Simulation summary

When orthorhombic FeVO4 (#74) is calculated with HSE06, the calculated least direct gap is 3.09 eV. Experiment gives FeVO4 (phase I, P-1) a band gap of 2.1 eV.
We ran HSE06 on KTP-type TlTiO(PO4) and found that its calculated least direct gap is 3.94 eV, its calculated band gap with spin-orbit coupling is 3.93 eV and its calculated least direct gap with spin-orbit coupling is 3.93 eV.
When K5Eu2Si4O13F (P21/m) is calculated with HSE06, the calculated least direct gap is 3.35 eV.
When rhombohedral Rb2TlGa3F12 (#166) is calculated with HSE06, the calculated least direct gap is 6.12 eV, the calculated band gap with spin-orbit coupling is 5.92 eV and the calculated least direct gap with spin-orbit coupling is 6.03 eV.